Simulation summary

We ran PET-OMat-S (machine-learned potential) on Sr2ZnAl3 in Cm and found that its unit-cell volume is 298.1 Å³, its number of formula units Z is 2 and its volume per atom is 24.84 Å³.
We ran SevenNet-l3i5 (machine-learned potential) on Cu2AlGaO4 in P312 and found that its unit cell volume is 258.3 Å³ and its number of formula units Z is 3.
We ran PBEsol on KLaTe2 in R-3m, #166 and found that its unit cell volume (hexagonal axes, 12 atoms) is 451.5 Å³.
We ran PBE on AlB2-type TaB2 in P6/mmm and found that its volume of the conventional unit cell (Z = 1) is 27.67 Å³.
We ran r²SCAN on Y5Ga4 in C2/m and found that its unit cell volume (18 atoms) is 446.0 Å³.
When vanadium dioxide in C2/c, #15 is calculated with r²SCAN+U, the unit cell volume is 120.7 Å³ and the number of atoms in the cell is 12.
We ran AM05 on Sn3Ge4C in P3m1, #156 and found that its unit cell volume (8 atoms) is 192.5 Å³.
We ran PBEsol on Ir2ReO6 in P42/mnm and found that its volume of the conventional unit cell is 191.5 Å³, its number of formula units Z is 2 and its volume per atom is 10.64 Å³.
We ran GFN1-xTB (tight binding) on Ga4N3P in P3m1, #156 and found that its cell volume V (8 atoms) is 124.4 Å³.
When LaCu3Ga4O12 in C2/m, #12 is calculated with r²SCAN, the volume of the unit cell (Z = 2) is 488.0 Å³ and the volume per atom is 12.20 Å³.
When Rb2AgBiF6 in P21/c, #14 is calculated with r²SCAN, the cell volume V (Z = 2) is 385.6 Å³.
When Ga4AlInN2As4 in P1, #1 is calculated with HSE06, the unit-cell volume is 228.9 Å³ and the number of formula units Z is 1.
When Ti6NbAl5 in Cmmm is calculated with PET-OMAD-S (machine-learned potential), the conventional cell volume (24 atoms) is 383.1 Å³.
We ran HSE06 on Mg2Si5N8 in Cc, #9 and found that its unit cell volume (60 atoms) is 672.0 Å³.
When In2Ga2Te5Se in Cm, #8 is calculated with HSE06+D3(BJ), the volume of the unit cell is 585.5 Å³, the number of atoms in the cell is 20 and the volume per atom is 29.28 Å³.
When Zr2Ti2Nb5Pb in P4/mmm is calculated with PBEsol, the unit cell volume is 187.7 Å³ and the number of formula units Z is 1.
We ran PBEsol on lithium thioindate in P3m1, #156 and found that its cell volume V is 80.62 Å³ and its number of formula units Z is 1.
When Co3NiSi4 in R3 is calculated with r²SCAN, the volume of the unit cell (hexagonal axes) is 255.3 Å³, the number of atoms in the cell is 24 and the volume per atom is 10.64 Å³.
We ran PBEsol on CsRb2AsO4 in I-42m, #121 and found that its unit-cell volume (Z = 2) is 345.5 Å³ and its volume per atom is 21.60 Å³.
When Ga4Al3SbAs6 in R3m, #160 is calculated with PBEsol, the unit cell volume (hexagonal axes) is 994.9 Å³ and the number of formula units Z is 3.
We ran PET-OMat-S (machine-learned potential) on Be2Zn2SeSTe2 in P3m1, #156 and found that its conventional cell volume is 180.3 Å³ and its number of formula units Z is 1.
When Pu2Ni17 in P63/mmc, #194 is calculated with r²SCAN, the unit-cell volume (Z = 2) is 467.0 Å³.
When Zn2Cd2S2SeTe in C2, #5 is calculated with Stillinger-Weber (force field), the cell volume V (16 atoms) is 401.4 Å³.
When Nb4Se9I4 in P4/nmm, #129 is calculated with r²SCAN+rVV10, the volume of the conventional unit cell (34 atoms) is 1056 Å³ and the volume per atom is 31.07 Å³.
We ran r²SCAN on Zr4Nb4Ni in Cmc21 and found that its conventional cell volume (36 atoms) is 701.6 Å³ and its volume per atom is 19.49 Å³.
We ran r²SCAN+rVV10 on Cu2Cr5Se8 in R-3m, #166 and found that its conventional cell volume (hexagonal axes) is 867.1 Å³, its number of atoms in the cell is 45 and its volume per atom is 19.27 Å³.
We ran PBE on Fe2P in P-62m and found that its conventional cell volume (Z = 3) is 99.90 Å³.
When ScAuSn in P-62m is calculated with HSE06, the volume of the unit cell (9 atoms) is 189.5 Å³.
We ran r²SCAN on TiCu2 in P6/mmm, #191 and found that its unit cell volume (Z = 1) is 38.94 Å³ and its volume per atom is 12.98 Å³.
We ran MACE-MPA-0 (machine-learned potential) on Hf3TiO8 in Pmm2 and found that its conventional cell volume is 133.0 Å³ and its number of formula units Z is 1.
When Ca3Pd3Zn in Cmcm is calculated with r²SCAN, the conventional cell volume (28 atoms) is 615.7 Å³.
We ran optB86b-vdW on lithium boron nitride in P42/mnm, #136 and found that its volume of the unit cell (12 atoms) is 111.7 Å³.